LiAg4 [I4/m]; r2SCAN meta-GGA; unit cell volume (10 atoms) 167.5 Å³
Ta4Ag [I4/mmm]; SevenNet-l3i5 (machine-learned potential) (remark: doubtful: it relaxed to a cell whose proportions differ from the given one's by over 8%); cell volume V (10 atoms) 183.4 Å³
CaSrI4 [No. 65]; r2SCAN meta-GGA; cell volume 551.3 Å³; number of formula units Z 2; volume per atom 45.94 Å³
AlCsBr4 [No. 62]; r2SCAN+rVV10; cell volume V 875.8 Å³; number of atoms in the cell 24